First-principles data

orthorhombic As2 K2 Pt1 in Cmcm; r2SCAN+rVV10; total spin moment 0.00 μB/formula unit